First-principles data

Within DFT-PBEsol, Ta2PdRh3Al2 (space group I4mm) is found to have a volume of the conventional unit cell of 229.9 Å³ and a number of atoms in the cell of 16. Within rev-vdW-DF2, zinc-blende Sn₀.₅Ge₀.₅ is found to have a volume of the conventional unit cell (8 atoms) of 242.4 Å³ and a volume per atom of 30.30 Å³. MoIr₂Al (space group P4/mmm) was studied in DFT-HSE06, where its volume of the conventional unit cell equals 55.65 Å³ and its number of atoms in the cell equals 4. Within r²SCAN+rVV10, K₄I₃Cl (space group Cmmm) is found to have a volume of the conventional unit cell of 636.8 Å³ and a number of formula units Z of 2. Within MACE-MPA-0 (machine-learned potential), TaCu₃Zn₂ (space group P4/mmm) is found to have a volume of the conventional unit cell (6 atoms) of 81.74 Å³. Ag2SnSSe2 (space group Cmc21) was studied in r²SCAN+rVV10, where its volume of the conventional unit cell equals 624.9 Å³ and its number of formula units Z equals 4. Cs₂CdSnSe₄ (space group C2/c) was studied in r²SCAN+rVV10, where its volume of the conventional unit cell (64 atoms) equals 2269 Å³. Within PBE0, PbHg₂ZnTe₂S₂ (space group Pmm2) is found to have a volume of the conventional unit cell (Z = 1) of 249.5 Å³. Au₃Zn₂Al (space group Cmmm) was studied in SG4, where its volume of the conventional unit cell (Z = 2) equals 185.4 Å³. ScNi₄Cu (space group F4̄3m) was studied in DFT-r2SCAN, where its volume of the conventional unit cell (Z = 4) equals 293.0 Å³. Within DFT-r2SCAN, Ti₃Cr₂Ga₆ (space group Pmmn) is found to have a volume of the conventional unit cell (22 atoms) of 339.0 Å³. Ga3AlP3Sb (space group R3m) was studied in HISS, where its volume of the conventional unit cell (hexagonal axes) equals 528.6 Å³ and its number of atoms in the cell equals 24. MgCuPBr (space group R3m) was studied in DFT (LDA), where its volume of the conventional unit cell (hexagonal axes, Z = 3) equals 234.0 Å³. Hf2Si (space group I4/mcm) was studied in DFT-r2SCAN, where its volume of the conventional unit cell (12 atoms) equals 222.4 Å³. InGa₂As₃ (space group Imm2) was studied in GFN1-xTB (tight binding), where its volume of the conventional unit cell equals 292.9 Å³, its number of atoms in the cell equals 12 and its volume per atom equals 24.41 Å³. Hf₂RhAg₃ (space group P4mm) was studied in DFT-PBEsol, where its volume of the conventional unit cell (Z = 1) equals 104.3 Å³.